Simulation summary

Crystal, Symmetry, Method, Electron DOS mass m_de [m_0], 300 K effective density of conduction-band states N_C [cm⁻³], gap to the next-higher conduction band [eV], Hole mass [m_0], Density of states effective mass of holes [m_0], Effective valence band density of states (300 K) [cm⁻³]
Ba2PH, P21/c, r²SCAN+rVV10, 0.82, 1.9e+19, 0.22, 0.83, 1.1, 3e+19